BaBi2Se4 in Cmcm by r²SCAN+SOC (remark: The undoped crystal's own electrons and holes change the coefficient by 10 μV/K or more up to 10¹⁹ per cm³ at 600 K and up to 10²⁰ at 900 K, and the second set's often at heavier doping and lower temperature too. Those values, of which some even have their sign reversed, hang on the gap, and on giving electrons and holes the same relaxation time. r2SCAN usually makes a gap too narrow. HSE06 gives these bands a gap of 0.38 eV) -> intrinsic a-axis conductivity normalised by the relaxation time τ at 300 K 0.011 ×10¹⁸ per Ω m s, intrinsic a-axis conductivity normalised by the relaxation time τ at 600 K 0.50 ×10¹⁸ per Ω m s, intrinsic a-axis conductivity normalised by the relaxation time τ at 900 K 2.2 ×10¹⁸ per Ω m s, undoped electrical conductivity over relaxation time along the b axis at 300 K 0.0064 ×10¹⁸ per Ω m s, undoped electrical conductivity over relaxation time along the b axis at 600 K 0.27 ×10¹⁸ per Ω m s, undoped electrical conductivity over relaxation time along the b axis at 900 K 1.1 ×10¹⁸ per Ω m s
BaCuSe2TeY in Cmcm by HSE06+SOC -> intrinsic a-axis conductivity normalised by the relaxation time τ at 600 K 1.8e-05 ×10¹⁸ per Ω m s, intrinsic a-axis conductivity normalised by the relaxation time τ at 900 K 0.0024 ×10¹⁸ per Ω m s, undoped electrical conductivity over relaxation time along the b axis at 600 K 3.7e-06 ×10¹⁸ per Ω m s, undoped electrical conductivity over relaxation time along the b axis at 900 K 0.00051 ×10¹⁸ per Ω m s, intrinsic electrical conductivity in the c direction divided by the relaxation time at 600 K 8e-06 ×10¹⁸ per Ω m s, intrinsic electrical conductivity in the c direction divided by the relaxation time at 900 K 0.0011 ×10¹⁸ per Ω m s
Ba2Mg2P3 in C2/m by HSE06+SOC -> undoped conductivity σ divided by scattering time τ at 600 K 0.00094 ×10¹⁸ per Ω m s, undoped conductivity σ divided by scattering time τ at 900 K 0.030 ×10¹⁸ per Ω m s
As2BeK4 in R-3m by r²SCAN+SOC (remark: The undoped crystal's own electrons and holes change the coefficient by 10 μV/K or more up to 10¹⁸ per cm³ at 900 K, and the second set's often at heavier doping and lower temperature too. Those values hang on the gap, and on giving electrons and holes the same relaxation time. r2SCAN usually makes a gap too narrow. HSE06 gives these bands a gap of 1.55 eV; The holes are so heavy that they may hop rather than move in bands, which the calculation assumes) -> intrinsic a-axis conductivity normalised by the relaxation time τ at 900 K 0.0042 ×10¹⁸ per Ω m s, intrinsic electrical conductivity in the c direction divided by the relaxation time at 900 K 0.0039 ×10¹⁸ per Ω m s
monoclinic AsGe in C2/m by HSE06+SOC -> undoped conductivity σ divided by scattering time τ at 600 K 0.00071 ×10¹⁸ per Ω m s, undoped conductivity σ divided by scattering time τ at 900 K 0.031 ×10¹⁸ per Ω m s
Ga8As7P in F-43m by HSE06+SOC -> undoped conductivity σ divided by scattering time τ at 900 K 0.00071 ×10¹⁸ per Ω m s
Bi3InSe8Sn2 in C2/m by HSE06+SOC -> undoped conductivity σ divided by scattering time τ at 300 K 0.35 ×10¹⁸ per Ω m s, undoped conductivity σ divided by scattering time τ at 600 K 2.1 ×10¹⁸ per Ω m s, undoped conductivity σ divided by scattering time τ at 900 K 4.5 ×10¹⁸ per Ω m s
AuSe3SrY in P2_1/m by HSE06+SOC -> undoped conductivity σ divided by scattering time τ at 600 K 0.00083 ×10¹⁸ per Ω m s, undoped conductivity σ divided by scattering time τ at 900 K 0.027 ×10¹⁸ per Ω m s